Pt (Fm-3m) was studied in PBE, where its volume of the unit cell equals 62.47 Å³ and its number of atoms in the cell equals 4.
Within r²SCAN, orthorhombic CuNiSbS3 (P212121) is found to have a volume of the unit cell of 449.9 Å³, a number of formula units Z of 4 and a volume per atom of 18.75 Å³.
Within PBEsol, monoclinic ordered Ga0.75Al0.25P0.25As0.75 (Cm) is found to have a volume of the unit cell of 353.1 Å³, a number of atoms in the cell of 16 and a volume per atom of 22.07 Å³.
wolframite-type NiMoO4 (P2/c) was studied in PBEsol (remark: not the ground state), where its volume of the unit cell equals 122.7 Å³ and its number of atoms in the cell equals 12.
Within r²SCAN, cubic triiron aluminide (Fe3Al) (Fm-3m) is found to have a volume of the unit cell (16 atoms) of 193.6 Å³.
Within r²SCAN, monoclinic Sc2In2Al3N7 (Cm) is found to have a volume of the unit cell (Z = 2) of 295.8 Å³.
tetragonal La5Ni2As (P4/mmm) was studied in r²SCAN, where its volume of the unit cell (Z = 1) equals 234.4 Å³ and its volume per atom equals 29.30 Å³.
rhombohedral GaAlP2 (R3m) was studied in GFN1-xTB (tight binding), where its volume of the unit cell (hexagonal axes) equals 276.2 Å³ and its number of formula units Z equals 3.
rhombohedral PbCdSeTe (R3m) was studied in PBEsol, where its volume of the unit cell (hexagonal axes) equals 331.3 Å³, its number of formula units Z equals 3 and its volume per atom equals 27.61 Å³.
orthorhombic Na2CdBr2Cl2 (Cmmm) was studied in SCAN+rVV10, where its volume of the unit cell equals 357.0 Å³, its number of atoms in the cell equals 14 and its volume per atom equals 25.50 Å³.
anti-ReO3-type sodium nitride was studied in TM, where its volume of the unit cell equals 101.6 Å³, its number of atoms in the cell equals 4 and its volume per atom equals 25.41 Å³.
cubic TaW (Fd-3m) was studied in r2SCAN+rVV10, where its volume of the unit cell (16 atoms) equals 266.0 Å³.